Computed values

formula, symmetry, case, functional, remark, result
MgHgSn2As4, I-4, interstitial H, DFT-HSE06, -, transition level ε(0/1+) measured from the VBM 0.46 eV; transition level ε(0/1+) measured down from the CBM 0.00 eV
Al₁₁O₁₅N, P1, interstitial N, r2SCAN with HSE06 band edges, further charges may be stable, transition level ε(0/1+) measured from the VBM 2.66 eV; transition level ε(0/1+) measured down from the CBM 3.30 eV
glassy O₀.₆₆₆₇Sn₀.₃₃₃₃, -, "Ag interstitial, site-averaged", DFT-r2SCAN, the same calculation in HSE06 failed its lab check; a learned potential made the glass, transition level ε(1+/2+) measured from the VBM 0.51 eV
amorphous AlN, -, "interstitial B, mean over sites", DFT-HSE06, this method failed its lab check in oxides; a learned potential made the glass, transition level ε(2+/3+) measured from the VBM 2.09 eV; transition level ε(2+/3+) measured down from the CBM 1.42 eV; transition level ε(1+/2+) measured from the VBM 1.72 eV; transition level ε(1+/2+) measured down from the CBM 1.79 eV; transition level ε(1+/3+) measured from the VBM 1.91 eV; transition level ε(1+/3+) measured down from the CBM 1.61 eV
Ba₂MgSi₂O₇, C2/c, Ba vacancy, DFT-HSE06, further charges may be stable, transition level ε(2-/0) measured from the VBM 1.34 eV; transition level ε(2-/0) measured down from the CBM 4.91 eV
AgIn₂PSe₂, I-4m2, F-on-Se substitution, DFT-HSE06, -, transition level ε(0/1+) measured from the VBM 0.85 eV; transition level ε(0/1+) measured down from the CBM 0.01 eV
Zn₃BeTe₄, P-43m, Al-on-Be substitution, DFT-HSE06, -, transition level ε(1-/1+) measured from the VBM 2.31 eV; transition level ε(1-/1+) measured down from the CBM 0.47 eV
calcium ferrite-type MgAl2O4, Pnma, "Mg on Al's site, site 4c at 0.06 0.25 0.38", DD-RSH-CAM, further charges may be stable, transition level ε(1-/0) measured from the VBM 2.08 eV; transition level ε(1-/0) measured down from the CBM 6.99 eV
Mg₂PN₃, Cmc2₁, "N vacancy, 8b (0.14, 0.2, 0.55)", r2SCAN with HSE06 band edges, further charges may be stable, transition level ε(2-/1-) measured from the VBM 4.42 eV; transition level ε(2-/1-) measured down from the CBM 0.64 eV; transition level ε(3-/2-) measured from the VBM 4.77 eV; transition level ε(3-/2-) measured down from the CBM 0.29 eV
PbFCl-type NdSF, -, Br-on-S substitution, DFT-HSE06, further charges may be stable; 4f levels left out, transition level ε(0/1+) measured from the VBM 2.13 eV; transition level ε(0/1+) measured down from the CBM 0.02 eV
ordered Hf₀.₅Zr₀.₅O₂, Pc, "Sr-on-Hf substitution paired with an Y-on-Hf substitution, alloy with ordered site occupancy", PBE0, -, transition level ε(1-/0) measured from the VBM 1.24 eV; transition level ε(3-/1-) measured from the VBM 1.84 eV
beta-Si₃N₄, P6₃/m, antisite Si on the N sublattice paired with antisite Si on the N sublattice, PBE0, Si_N–Si_N(-4) may not be converged; some electrons of Si_N–Si_N(-4) may be the host's own, transition level ε(4-/2-) measured from the VBM 5.87 eV
Rb3Pr3P4S16, P-1, "Pr vacancy, site 2i at 0.25 0.47 1.0", DFT-HSE06, 4f levels left out, transition level ε(1-/1+) measured from the VBM 1.15 eV; transition level ε(1-/1+) measured down from the CBM 2.12 eV; transition level ε(3-/1-) measured from the VBM 1.94 eV; transition level ε(3-/1-) measured down from the CBM 1.33 eV
beta-Ga₂O₃, -, C-on-O substitution paired with an In-on-Ga substitution, DFT-r2SCAN, the host may rearrange around C_O–In_Ga(+2), transition level ε(2+/3+) measured from the VBM 1.20 eV; transition level ε(0/2+) measured from the VBM 1.44 eV
Nb2O2(SO4)3, Pna21, "Mo on Nb's site, site 4a at 0.06 0.12 0", r2SCAN with HSE06 band edges, "Its formation energy is below zero at every Fermi level, so either the crystal takes up this defect in bulk, or a competing phase that would limit it isn't listed", transition level ε(0/1+) measured from the VBM 2.23 eV; transition level ε(0/1+) measured down from the CBM 2.51 eV; transition level ε(1-/0) measured from the VBM 4.43 eV; transition level ε(1-/0) measured down from the CBM 0.32 eV
Rb₂PtCl₆, Fm-3m, S-on-Cl substitution, DFT-HSE06, -, transition level ε(0/1+) measured from the VBM 0.88 eV; transition level ε(0/1+) measured down from the CBM 2.28 eV; transition level ε(1-/0) measured from the VBM 2.99 eV; transition level ε(1-/0) measured down from the CBM 0.17 eV
ordered Mg₀.₂₅Cd₀.₇₅Te, Amm2, Cr-on-Mg substitution, r2SCAN+rVV10 with HSE06 band edges, -, transition level ε(0/1+) measured from the VBM 0.38 eV; transition level ε(0/1+) measured down from the CBM 1.54 eV; transition level ε(1-/0) measured from the VBM 1.39 eV; transition level ε(1-/0) measured down from the CBM 0.53 eV
baddeleyite-type HfO₂, -, N-on-O substitution paired with the Li interstitial, DFT-r2SCAN, some electrons of N_O–Li_i(-2) may be the host's own, transition level ε(2-/0) measured from the VBM 4.81 eV
zincblende AlAs, F-43m, As vacancy, DD-RSH-CAM, -, transition level ε(1+/2+) measured from the VBM 0.43 eV; transition level ε(1+/2+) measured down from the CBM 1.81 eV; transition level ε(0/1+) measured from the VBM 1.59 eV; transition level ε(0/1+) measured down from the CBM 0.65 eV; transition level ε(1-/0) measured from the VBM 1.67 eV; transition level ε(1-/0) measured down from the CBM 0.57 eV
SrCaMgSbAs, Cmc2₁, Li-on-Ca substitution, DFT-HSE06, -, transition level ε(1-/0) measured from the VBM 0.05 eV; transition level ε(1-/0) measured down from the CBM 1.51 eV
orthorhombic LaYO₃, Pnma, Mg-on-Y substitution, DFT-HSE06, -, transition level ε(1+/2+) measured from the VBM 0.53 eV; transition level ε(1+/2+) measured down from the CBM 5.80 eV; transition level ε(1-/1+) measured from the VBM 1.10 eV; transition level ε(1-/1+) measured down from the CBM 5.23 eV
wurtz-stannite Ag₂ZnSiS₄, -, H interstitial, DFT-HSE06, -, transition level ε(1-/1+) measured from the VBM 1.65 eV; transition level ε(1-/1+) measured down from the CBM 0.89 eV
baddeleyite (ZrO₂), -, Al-on-Zr substitution paired with a N-on-O substitution, PBE0, the host may rearrange around Al_Zr–N_O(0), transition level ε(0/2+) measured from the VBM 2.82 eV; transition level ε(2-/0) measured from the VBM 2.91 eV
ordered Ge₀.₅Si₀.₅S₂, I-4, S vacancy, r2SCAN with HSE06 band edges, -, transition level ε(0/2+) measured from the VBM 1.03 eV; transition level ε(0/2+) measured down from the CBM 2.55 eV; transition level ε(1-/0) measured from the VBM 2.77 eV; transition level ε(1-/0) measured down from the CBM 0.81 eV; transition level ε(2-/1-) measured from the VBM 3.16 eV; transition level ε(2-/1-) measured down from the CBM 0.42 eV
brannerite-type ZnV₂O₆, C2/m, Si-on-vanadium substitution, DFT-HSE06, -, transition level ε(1+/2+) measured from the VBM 1.27 eV; transition level ε(1+/2+) measured down from the CBM 2.55 eV; transition level ε(0/1+) measured from the VBM 1.29 eV; transition level ε(0/1+) measured down from the CBM 2.52 eV; transition level ε(1-/0) measured from the VBM 1.35 eV; transition level ε(1-/0) measured down from the CBM 2.47 eV
3C-SiC, -, Cl-on-C substitution, DFT-HSE06, further charges may be stable, transition level ε(2+/3+) measured from the VBM 1.39 eV; transition level ε(2+/3+) measured down from the CBM 0.84 eV; transition level ε(1+/2+) measured from the VBM 1.74 eV; transition level ε(1+/2+) measured down from the CBM 0.49 eV; transition level ε(0/1+) measured down from the CBM 0.04 eV
MgGeTe₂, R-3m, antisite Te on the Ge sublattice, DFT-HSE06, further charges may be stable, transition level ε(0/2+) measured from the VBM 0.11 eV; transition level ε(0/2+) measured down from the CBM 0.52 eV
HfSe3, P21/m, "As on Se's site, site 2e at 0.61 0.25 0.83", DFT-HSE06, -, transition level ε(0/1+) measured from the VBM 0.14 eV; transition level ε(0/1+) measured down from the CBM 0.80 eV; transition level ε(1-/0) measured from the VBM 0.57 eV; transition level ε(1-/0) measured down from the CBM 0.37 eV
AgCoO₂, P6₃/mmc, interstitial O, r2SCAN with HSE06 band edges, further charges may be stable, transition level ε(2-/0) measured from the VBM 2.46 eV; transition level ε(2-/0) measured down from the CBM 0.29 eV
Ge(TeO₃)₂, P2₁/c, antisite Ge on the Te sublattice, DFT-HSE06, further charges may be stable, transition level ε(1-/0) measured from the VBM 3.19 eV; transition level ε(1-/0) measured down from the CBM 2.19 eV; transition level ε(2-/1-) measured from the VBM 4.06 eV; transition level ε(2-/1-) measured down from the CBM 1.32 eV
La₆WO₁₂, R-3, "N-on-O substitution, 18f (0.04, 0.86, 0.89)", DFT-HSE06, -, transition level ε(2+/3+) measured from the VBM 0.80 eV; transition level ε(2+/3+) measured down from the CBM 3.77 eV
Cu₂ZnSnS₄, Pmn2₁, "N-on-S substitution, 2a (0, 0.67, 0.38)", r2SCAN with HSE06 band edges, further charges may be stable, transition level ε(1-/0) measured from the VBM 0.47 eV; transition level ε(1-/0) measured down from the CBM 0.75 eV